lead/zinc sulfide (110) contact by r²SCAN → interface energy 0.37 J/m²
α-FeSi2 on SiGe(001) by r²SCAN → interface energy 1.49 J/m²
Er3Si5/silicon(100) contact, with segregated Hf by r²SCAN → interface energy 0.66 J/m²
antimony/AlGaN2(0001) contact by r²SCAN → interface energy 1.28 J/m²